First-principles data

We ran MS-PBEl on Er2BiTe (space group R-3m) and found that its mean density of states in a window of roughly ±0.2 eV centred on E_F is 2.906 states/eV per atom, its average electron speed at the Fermi level is 0.568 10⁵ m/s, its spin polarisation in the vicinity of the Fermi level is -94.82 % and its highest spin magnetic moment among all atomic sites is 2.548 μB.

When HfB2(0001) [P6/mmm]/GaN(0001)A [P6_3mc], coincidence cell 3 is calculated with r2SCAN+rVV10, the shortest nearest-neighbor distance across the interface is 2.07 Å and the dipole-induced potential shift at the interface is -0.864 eV.

We ran HSE12s on Cd6Au (space group R-3) and found that its frequency of the lowest Γ-point optical mode (negative values denote imaginary frequencies) is 33.21 cm^-1.

When KCeTiO4 (space group P4/nmm) is calculated with r2SCAN+U, the formation energy is -3.28 eV/atom.